Crystal & Space group & Functional & Remark & Magnetic moment [μB per formula unit] \\
\hline
Mn3CoRh2As3 & Amm2 & r2SCAN meta-GGA & - & 10.39 \\
NbVS$_2$ & P$\bar{3}$m1, no. 164 & DFT (PBE) & - & 0.00 \\
Pd$_2$MnAl & I4/mmm, no. 139 & DFT (PBEsol) & the magnetic order is undecided & 0.00 \\
Sr$_3$Ni$_2$O$_6$ & R$\bar{3}$c, no. 167 & r2SCAN+U & the magnetic order is undecided & 2.00 \\
ZrV$_2$S$_4$ & Cm, no. 8 & OFR2 & - & 0.03 \\
LiBaB$_3$S$_6$ & Cc, no. 9 & r2SCAN+rVV10 & - & 0.00 \\
Sc2Mn3Si & P63/mmc & r2SCAN meta-GGA & - & 2.80 \\
U$_2$Ir$_2$In & P4/mbm, no. 127 & PBEsol+SOC & other calculations of this phase find no net moment & 0.80 \\
Co$_4$Pd$_6$Pt$_4$Zn & I4/mmm, no. 139 & DFT (PBEsol) & the magnetic order is undecided & 9.23 \\
NiPdAs & P$\bar{6}$2m, no. 189 & r2SCAN meta-GGA & - & 0.00 \\
Sr$_3$Fe$_2$O$_4$Cl$_2$ & I4/mmm, no. 139 & DFT (PBEsol) & other calculations of this phase find no net moment & 6.41 \\
VCuCd2 & P4/mmm & DFT-LDA & not the ground state & 1.73 \\
rhombohedral Rb3La3USe8 & #166 & r2SCAN+rVV10 & - & 0.00 \\
Co$_2$NiCu$_3$As$_3$ & P2$_1$/m, no. 11 & r2SCAN+rVV10 & the magnetic order is undecided & 0.53 \\
Cs2Cd2Te2S & C2/m & r2SCAN+rVV10 & - & 0.00 \\
Si$_2$O$_3$F$_2$ & Fdd2, no. 43 & r2SCAN+rVV10 & - & 0.00 \\